Computed values

crystal, symmetry, theory, result
Al3InN4, "Pmmm, orthorhombic", DFT (PBEsol), volume of the unit cell 75.81 Å³; number of formula units Z 1
K3Li3P2, "R-3m, rhombohedral", DFT (PBEsol), volume of the unit cell (hexagonal axes) 622.4 Å³; number of formula units Z 3; volume per atom 25.93 Å³
Ce2SeF4, R-3m, r2SCAN+U, "volume of the unit cell (hexagonal axes, Z = 3) 344.8 Å³; volume per atom 16.42 Å³"
tin selenohypodiphosphate, "Pc, monoclinic", r2SCAN+rVV10, volume of the unit cell 523.8 Å³; number of formula units Z 2
VNbC2, P-6m2, DFT (PBE), volume of the unit cell (4 atoms) 40.75 Å³
RbAg3Br4, "Pm-3m, cubic", DFT (PBEsol), volume of the unit cell 212.2 Å³; number of atoms in the cell 8
WTa2Nb4, "C2/m, monoclinic", PET-MAD-S 1.6 (machine-learned potential), volume of the unit cell 249.4 Å³; number of formula units Z 2
Lu3C2, "P-3m1, trigonal", HSEsol+SOC, volume of the unit cell 95.02 Å³; number of formula units Z 1